Pd2PtGa (P4/mbm) by r2SCAN meta-GGA -> intraband plasma frequency 4.38 eV, root-mean-square Fermi velocity 4.13 ×10⁵ m/s, resistivity–mean free path product (ρλ) 11.7 ×10⁻¹⁶ Ω m², lowest plasma frequency ωp 4.36 eV, maximum plasma frequency 4.40 eV, resistivity–mean free path product along the best axis 11.6 ×10⁻¹⁶ Ω m²
BaCeNiSe4 (P21/m) by r2SCAN+rVV10 -> intraband plasma frequency 1.53 eV, root-mean-square Fermi velocity 1.99 ×10⁵ m/s, resistivity–mean free path product (ρλ) 62.8 ×10⁻¹⁶ Ω m², lowest plasma frequency ωp 0.22 eV, maximum plasma frequency 2.41 eV, resistivity–mean free path product along the best axis 41.5 ×10⁻¹⁶ Ω m²
Ca13Ir2 (P-1) by r2SCAN meta-GGA -> intraband plasma frequency 2.26 eV, root-mean-square Fermi velocity 3.11 ×10⁵ m/s, resistivity–mean free path product (ρλ) 32.7 ×10⁻¹⁶ Ω m², lowest plasma frequency ωp 2.10 eV, maximum plasma frequency 2.38 eV, resistivity–mean free path product along the best axis 30.5 ×10⁻¹⁶ Ω m²
Pd5TlSe (P4/mmm) by r2SCAN meta-GGA -> intraband plasma frequency 3.35 eV, root-mean-square Fermi velocity 4.04 ×10⁵ m/s, resistivity–mean free path product (ρλ) 19.8 ×10⁻¹⁶ Ω m², lowest plasma frequency ωp 3.29 eV, maximum plasma frequency 3.48 eV, resistivity–mean free path product along the best axis 19.5 ×10⁻¹⁶ Ω m²